[r2SCAN] MgTi2N3 in P63/mcm: flatness of the Wulff polyhedron = 1, Wulff area fraction of the main facet family = 44 %, weighted surface energy γ̄ (Wulff shape) = 1.95 J/m², formation energy ΔEf for a 5 nm crystallite = -1.442 eV atom⁻¹, sphericity Ψ of the equilibrium particle shape = 0.94